Simulation summary

At the r2SCAN+rVV10 level, Rb2Ca(SeO3)2 [R-3m, #166] shows a formation energy of -1.79 eV/atom.